We ran r2SCAN meta-GGA on RhNi6W (I4/mmm) and found that its magnetic moment per formula unit is 2.28 μB.

We ran r2SCAN+rVV10 on AuPS4 (P-1) and found that its magnetic moment per formula unit is 0.00 μB.

We ran HSE06+D3 on CrNaBr3 (Pnma) and found that its magnetic moment per formula unit is 4.0 μB.

We ran r2SCAN+D4 on copper(I) bromide-IV and found that its magnetic moment per formula unit is 0.00 μB.

When ThV2SiCP (P4/mmm) is calculated with r2SCAN meta-GGA, the magnetic moment per formula unit is 0.00 μB.

When Mg3PN (I4/mcm) is calculated with r2SCAN+rVV10, the magnetic moment per formula unit is 0.00 μB.

We ran HSEsol on NO6Zr2PF6 (I41md) and found that its magnetic moment per formula unit is 0.00 μB.

We ran r2SCAN+rVV10 on AlF3·3H2O (Pc) and found that its magnetic moment per formula unit is 0.00 μB.